DFT results

At the r²SCAN+U level, BiMn3(BO3)4 [C2] shows an average self-force constant of Bi of 163 N/m, an average self-force constant of Mn of 322 N/m, an average self-force constant of B of 592 N/m and an average self-force constant of O of 327 N/m.

At the DFT-r2SCAN level, morinite (NaCa2Al2(PO4)2(OH)F4·2H2O) shows an average self-force constant of Na of 69 N/m, an average self-force constant of Ca of 128 N/m, an average self-force constant of Al of 363 N/m, an average self-force constant of H of 232 N/m, an average self-force constant of P of 1029 N/m and an average self-force constant of O of 393 N/m.

At the DFT-r2SCAN level, Ag6Mo2O7ClF3 [P3m1] shows an average self-force constant of Ag of 49 N/m, an average self-force constant of Mo of 801 N/m, an average self-force constant of O of 221 N/m, an average self-force constant of Cl of 63 N/m and an average self-force constant of F of 86 N/m.

According to r²SCAN+rVV10, C3F4 [Pbcn] has an average self-force constant of C of 775 N/m and an average self-force constant of F of 253 N/m.

According to r²SCAN+rVV10, tantalum(IV) selenide [P-6m2] has an average self-force constant of Ta of 242 N/m.

According to DFT-r2SCAN, Cu3GeO4 [Pmn21] has an average self-force constant of Cu of 108 N/m, an average self-force constant of Ge of 503 N/m and an average self-force constant of O of 209 N/m.

At the r²SCAN+rVV10 level, PdGeSe3 [C2/m] shows an average self-force constant of Pd of 175 N/m, an average self-force constant of Ge of 212 N/m and an average self-force constant of Se of 142 N/m.

At the r²SCAN+rVV10 level, TlHgAsS3 [Cmce] shows an average self-force constant of Tl of 28 N/m, an average self-force constant of Hg of 75 N/m, an average self-force constant of As of 187 N/m and an average self-force constant of S of 107 N/m.

According to r²SCAN+rVV10, NpI3 [Cmcm] has an average self-force constant of Np of 97 N/m and an average self-force constant of I of 59 N/m.

At the r²SCAN+rVV10 level, YAgTeSe [Cmm2] shows an average self-force constant of Ag of 36 N/m, an average self-force constant of Y of 101 N/m, an average self-force constant of Te of 102 N/m and an average self-force constant of Se of 88 N/m.